DFT results

Cd3ZnO4 (P-43m) by MACE-MPA-0+D3(BJ) (machine-learned potential) -> unit cell volume 122.7 Å³, number of formula units Z 1
2H-PbI2 (P-3m1) by PBE+D3(BJ) -> unit cell volume (3 atoms) 125.5 Å³, volume per atom 41.83 Å³